DFT results

Q: What does DFT (PBEsol) give for SnHfO4 (P2_1/m)?
A: The unit-cell volume is 138.9 Å³ and the number of formula units Z is 2.

Task: estimate the DFT (PBEsol) result for GaCoIrSc (F-43m).
Answer: unit-cell volume (Z = 4) 222.3 Å³

Task: estimate the r2SCAN+rVV10 result for SnCu3 (P6_3/mmc).
Answer: unit-cell volume (Z = 2) 110.7 Å³ and volume per atom 13.84 Å³

Q: What does r2SCAN+rVV10 give for Sn2Te3 (P-31m)?
A: The cell volume is 381.2 Å³, the number of formula units Z is 2 and the volume per atom is 38.12 Å³.

Task: estimate the DFT (PBE) result for KNbO3 (P4mm).
Answer: unit-cell volume 68.36 Å³ and number of atoms in the cell 5

Task: estimate the DFT (PBE) result for Ga4Sb3P (P-43m).
Answer: unit cell volume (8 atoms) 218.9 Å³ and volume per atom 27.37 Å³

Q: What does PBE0-1/3 give for In3ScCa2O8 (Cm)?
A: The cell volume is 344.1 Å³, the number of formula units Z is 2 and the volume per atom is 12.29 Å³.

Q: What does DFT (PBE) give for Ag7InO4 (C2/m)?
A: The volume of the conventional unit cell (24 atoms) is 462.6 Å³.

Q: What does r2SCAN meta-GGA give for Ag2PdSc3 (P4/mmm)?
A: The unit cell volume is 115.2 Å³, the number of atoms in the cell is 6 and the volume per atom is 19.21 Å³.

Q: What does r2SCAN meta-GGA give for B4AlPSb4 (R3m)?
A: The cell volume V (hexagonal axes, Z = 3) is 558.9 Å³.

Task: estimate the EAM (force field) result for AlAg2Au5 (Pbam).
Answer: conventional cell volume 269.4 Å³ and number of atoms in the cell 16

Q: What does SG4 give for Zr4AgGa (I422)?
A: The unit cell volume (Z = 2) is 242.3 Å³ and the volume per atom is 20.19 Å³.

Task: estimate the r2SCAN meta-GGA result for Fe6LiGe6 (Immm).
Answer: conventional cell volume 353.9 Å³ and number of formula units Z 2

Q: What does DFT (PBEsol) give for Sc3YO6 (R-3)?
A: The volume of the conventional unit cell (hexagonal axes, Z = 3) is 390.1 Å³.

Q: What does GFN1-xTB (tight binding) give for In8P7Sb (Cm)?
A: The cell volume V (32 atoms) is 876.4 Å³.

Task: estimate the HSE06 hybrid DFT result for Ti2CrN (P-3m1).
Answer: unit cell volume (8 atoms) 104.8 Å³